Fe6OF11 (space group #38) | r2SCAN+U | G 34.5 GPa | modulus of elasticity 94.1 GPa | Poisson ratio (ν) 0.36 | density 4.31 g/cm^3 | bulk modulus (K) 114 GPa | universal anisotropy factor AU 2.0
CsLiMg3Bi2Se (space group #39) | r2SCAN+rVV10 | G 10 GPa | modulus of elasticity 25 GPa